First-principles data

When Hf3Ni2Si3 (Cmcm, orthorhombic) is calculated with r²SCAN, the one-dimensional rms displacement of Hf atoms at 0 K is 0.029 angstrom, the one-dimensional rms displacement of Ni atoms at 0 K is 0.041 angstrom and the one-dimensional rms displacement of Si atoms at 0 K is 0.045 angstrom.

We ran r²SCAN+rVV10 on Bi2MnS4 (Fd-3m, cubic) and found that its one-dimensional rms displacement of Bi atoms at 0 K is 0.039 angstrom, its one-dimensional rms displacement of Mn atoms at 0 K is 0.050 angstrom and its one-dimensional rms displacement of S atoms at 0 K is 0.056 angstrom.

When B20 MnSi (P213, cubic) is calculated with r²SCAN, the one-dimensional rms displacement of Mn atoms at 0 K is 0.038 angstrom and the one-dimensional rms displacement of Si atoms at 0 K is 0.048 angstrom.

When BaLa4Cu4FeO13 (P4/m) is calculated with r²SCAN+U, the one-dimensional rms displacement of Ba atoms at 0 K is 0.039 angstrom, the one-dimensional rms displacement of La atoms at 0 K is 0.034 angstrom, the one-dimensional rms displacement of Cu atoms at 0 K is 0.038 angstrom, the one-dimensional rms displacement of Fe atoms at 0 K is 0.036 angstrom and the one-dimensional rms displacement of O atoms at 0 K is 0.061 angstrom.

We ran r²SCAN on RbBe2(BO3)F2 (R32, rhombohedral) and found that its one-dimensional rms displacement of Rb atoms at 0 K is 0.054 angstrom, its one-dimensional rms displacement of Be atoms at 0 K is 0.060 angstrom, its one-dimensional rms displacement of B atoms at 0 K is 0.053 angstrom, its one-dimensional rms displacement of O atoms at 0 K is 0.058 angstrom and its one-dimensional rms displacement of F atoms at 0 K is 0.070 angstrom.

When CsSmS2 (R-3m, rhombohedral) is calculated with r²SCAN+rVV10, the one-dimensional rms displacement of Cs atoms at 0 K is 0.046 angstrom, the one-dimensional rms displacement of Sm atoms at 0 K is 0.036 angstrom and the one-dimensional rms displacement of S atoms at 0 K is 0.053 angstrom.

We ran r²SCAN on cubic Zr2C (Fd-3m) and found that its one-dimensional rms displacement of Zr atoms at 0 K is 0.033 angstrom and its one-dimensional rms displacement of C atoms at 0 K is 0.054 angstrom.

We ran r²SCAN+rVV10 on ordered Ga0.2Al0.8Sb (Imm2, orthorhombic) and found that its one-dimensional rms displacement of Ga atoms at 0 K is 0.045 angstrom, its one-dimensional rms displacement of Al atoms at 0 K is 0.054 angstrom and its one-dimensional rms displacement of Sb atoms at 0 K is 0.039 angstrom.

We ran r²SCAN on AgPtIrO6 (P-31c, trigonal) and found that its one-dimensional rms displacement of Ag atoms at 0 K is 0.038 angstrom, its one-dimensional rms displacement of Pt atoms at 0 K is 0.028 angstrom, its one-dimensional rms displacement of Ir atoms at 0 K is 0.028 angstrom and its one-dimensional rms displacement of O atoms at 0 K is 0.055 angstrom.

When Ca6ZrO8 (Fm-3m, cubic) is calculated with r²SCAN, the one-dimensional rms displacement of Ca atoms at 0 K is 0.046 angstrom, the one-dimensional rms displacement of Zr atoms at 0 K is 0.032 angstrom and the one-dimensional rms displacement of O atoms at 0 K is 0.056 angstrom.

When Ag2AuAlF6 (C2/m, monoclinic) is calculated with r²SCAN, the one-dimensional rms displacement of Ag atoms at 0 K is 0.046 angstrom, the one-dimensional rms displacement of Au atoms at 0 K is 0.037 angstrom, the one-dimensional rms displacement of Al atoms at 0 K is 0.047 angstrom and the one-dimensional rms displacement of F atoms at 0 K is 0.067 angstrom.

We ran r²SCAN+U on NaCo(SO4)F·2H2O (P21/m, monoclinic) and found that its one-dimensional rms displacement of Na atoms at 0 K is 0.076 angstrom, its one-dimensional rms displacement of Co atoms at 0 K is 0.044 angstrom, its one-dimensional rms displacement of H atoms at 0 K is 0.139 angstrom, its one-dimensional rms displacement of S atoms at 0 K is 0.045 angstrom, its one-dimensional rms displacement of O atoms at 0 K is 0.068 angstrom and its one-dimensional rms displacement of F atoms at 0 K is 0.065 angstrom.

We ran r²SCAN on 211 MAX phase V2AlC and found that its one-dimensional rms displacement of V atoms at 0 K is 0.036 angstrom, its one-dimensional rms displacement of Al atoms at 0 K is 0.049 angstrom and its one-dimensional rms displacement of C atoms at 0 K is 0.049 angstrom.

When Ni(VO)2(PO4)2·4H2O (I4/m, tetragonal) is calculated with r²SCAN+U, the one-dimensional rms displacement of Ni atoms at 0 K is 0.046 angstrom, the one-dimensional rms displacement of V atoms at 0 K is 0.038 angstrom, the one-dimensional rms displacement of H atoms at 0 K is 0.139 angstrom, the one-dimensional rms displacement of P atoms at 0 K is 0.040 angstrom and the one-dimensional rms displacement of O atoms at 0 K is 0.062 angstrom.

When Mg3NiO4 (Pm-3m, cubic) is calculated with r²SCAN+U, the one-dimensional rms displacement of Mg atoms at 0 K is 0.047 angstrom, the one-dimensional rms displacement of Ni atoms at 0 K is 0.037 angstrom and the one-dimensional rms displacement of O atoms at 0 K is 0.051 angstrom.

We ran r²SCAN+rVV10 on Ba2Ca2BiSbO (I4mm, tetragonal) and found that its one-dimensional rms displacement of Ba atoms at 0 K is 0.040 angstrom, its one-dimensional rms displacement of Ca atoms at 0 K is 0.052 angstrom, its one-dimensional rms displacement of Bi atoms at 0 K is 0.035 angstrom, its one-dimensional rms displacement of Sb atoms at 0 K is 0.039 angstrom and its one-dimensional rms displacement of O atoms at 0 K is 0.067 angstrom.

We ran r²SCAN on Er2Cu(SO4)2(TeO3)2 (P-1, triclinic) and found that its one-dimensional rms displacement of Er atoms at 0 K is 0.032 angstrom, its one-dimensional rms displacement of Cu atoms at 0 K is 0.041 angstrom, its one-dimensional rms displacement of Te atoms at 0 K is 0.033 angstrom, its one-dimensional rms displacement of S atoms at 0 K is 0.041 angstrom and its one-dimensional rms displacement of O atoms at 0 K is 0.060 angstrom.

We ran r²SCAN+rVV10 on NaCl-type SrS and found that its one-dimensional rms displacement of Sr atoms at 0 K is 0.042 angstrom and its one-dimensional rms displacement of S atoms at 0 K is 0.053 angstrom.

When Ga(SO4)F (C2/c, monoclinic) is calculated with r²SCAN, the one-dimensional rms displacement of Ga atoms at 0 K is 0.037 angstrom, the one-dimensional rms displacement of S atoms at 0 K is 0.039 angstrom, the one-dimensional rms displacement of O atoms at 0 K is 0.059 angstrom and the one-dimensional rms displacement of F atoms at 0 K is 0.060 angstrom.

We ran r²SCAN on Sr7Os4O19 (C2/m) and found that its one-dimensional rms displacement of Sr atoms at 0 K is 0.042 angstrom, its one-dimensional rms displacement of Os atoms at 0 K is 0.027 angstrom and its one-dimensional rms displacement of O atoms at 0 K is 0.061 angstrom.

We ran r²SCAN+U on Na2Mn3Cl8 (R-3m, rhombohedral) and found that its one-dimensional rms displacement of Na atoms at 0 K is 0.077 angstrom, its one-dimensional rms displacement of Mn atoms at 0 K is 0.053 angstrom and its one-dimensional rms displacement of Cl atoms at 0 K is 0.061 angstrom.

We ran r²SCAN on YGG (Y3Ga5O12) and found that its one-dimensional rms displacement of Y atoms at 0 K is 0.035 angstrom, its one-dimensional rms displacement of Ga atoms at 0 K is 0.035 angstrom and its one-dimensional rms displacement of O atoms at 0 K is 0.052 angstrom.

We ran r²SCAN on Bi2(SO4)3 (C2/c) and found that its one-dimensional rms displacement of Bi atoms at 0 K is 0.035 angstrom, its one-dimensional rms displacement of S atoms at 0 K is 0.044 angstrom and its one-dimensional rms displacement of O atoms at 0 K is 0.066 angstrom.

We ran r²SCAN+rVV10 on SrAg2SnSeS3 (P1) and found that its one-dimensional rms displacement of Ag atoms at 0 K is 0.053 angstrom, its one-dimensional rms displacement of Sr atoms at 0 K is 0.052 angstrom, its one-dimensional rms displacement of Sn atoms at 0 K is 0.040 angstrom, its one-dimensional rms displacement of Se atoms at 0 K is 0.047 angstrom and its one-dimensional rms displacement of S atoms at 0 K is 0.058 angstrom.

We ran r²SCAN on LaPdP (P63/mmc, hexagonal) and found that its one-dimensional rms displacement of La atoms at 0 K is 0.036 angstrom, its one-dimensional rms displacement of Pd atoms at 0 K is 0.040 angstrom and its one-dimensional rms displacement of P atoms at 0 K is 0.052 angstrom.

When Sr2MgOsO6 (I4/m, tetragonal) is calculated with r²SCAN, the one-dimensional rms displacement of Sr atoms at 0 K is 0.042 angstrom, the one-dimensional rms displacement of Mg atoms at 0 K is 0.047 angstrom, the one-dimensional rms displacement of Os atoms at 0 K is 0.026 angstrom and the one-dimensional rms displacement of O atoms at 0 K is 0.060 angstrom.

When ScZn2 (P63/mmc) is calculated with r²SCAN, the one-dimensional rms displacement of Sc atoms at 0 K is 0.049 angstrom and the one-dimensional rms displacement of Zn atoms at 0 K is 0.045 angstrom.

We ran r²SCAN+rVV10 on AgBi2F12 (P-1, triclinic) and found that its one-dimensional rms displacement of Ag atoms at 0 K is 0.042 angstrom, its one-dimensional rms displacement of Bi atoms at 0 K is 0.036 angstrom and its one-dimensional rms displacement of F atoms at 0 K is 0.072 angstrom.

We ran r²SCAN+U on perovskite KCoF3 (Pm-3m) and found that its one-dimensional rms displacement of K atoms at 0 K is 0.061 angstrom, its one-dimensional rms displacement of Co atoms at 0 K is 0.039 angstrom and its one-dimensional rms displacement of F atoms at 0 K is 0.070 angstrom.

We ran r²SCAN on 2H-Ge0.5Si0.5 and found that its one-dimensional rms displacement of Ge atoms at 0 K is 0.040 angstrom and its one-dimensional rms displacement of Si atoms at 0 K is 0.048 angstrom.

We ran r²SCAN on AgCu2SbSe4 (I-42m, tetragonal) and found that its one-dimensional rms displacement of Ag atoms at 0 K is 0.055 angstrom, its one-dimensional rms displacement of Cu atoms at 0 K is 0.057 angstrom, its one-dimensional rms displacement of Sb atoms at 0 K is 0.039 angstrom and its one-dimensional rms displacement of Se atoms at 0 K is 0.046 angstrom.

When Ba2In2O5 (C2/m, monoclinic) is calculated with r²SCAN, the one-dimensional rms displacement of Ba atoms at 0 K is 0.039 angstrom, the one-dimensional rms displacement of In atoms at 0 K is 0.034 angstrom and the one-dimensional rms displacement of O atoms at 0 K is 0.063 angstrom.